Computed values

| crystal | space group | theory | density [g/cm³] | energy above competing phases [meV/atom] | cohesive energy [eV/atom] |
|---|---|---|---|---|---|
| MgW2N4 | R-3m | r2SCAN | 11.06 | 42 | 6.03 |